[LDA] Sn₆CuAg₅ (space group P3̄m1, #164): unit cell volume = 252.6 Å³, number of atoms in the cell = 12
[GGA-PBEsol] Sn₂TiC₃ (space group P6₃mc, #186): unit cell volume (12 atoms) = 178.4 Å³
[SCAN] AlTiSr₂O₆ (space group Fm3̄m, #225): cell volume (40 atoms) = 456.2 Å³
[r2SCAN+D3(BJ)] Cu₂Te (space group P4/nmm, #129): unit cell volume = 100.5 Å³, number of formula units Z = 2, volume per atom = 16.75 Å³
[r²SCAN] ordered Mg₀.₇₅Zn₀.₂₅ (space group Cmcm, #63): unit cell volume (16 atoms) = 319.4 Å³, volume per atom = 19.96 Å³
[r2SCAN+rVV10] Ca6N3HCl2 (space group P-3m1): volume of the unit cell = 212.5 Å³, number of formula units Z = 1
[WC] Cu₅Sc (space group P6/mmm, #191): cell volume = 81.94 Å³, number of formula units Z = 1, volume per atom = 13.66 Å³
[HSE] MoLi₃O₃H₃ (space group R3, #146): unit cell volume (hexagonal axes) = 299.0 Å³, number of formula units Z = 3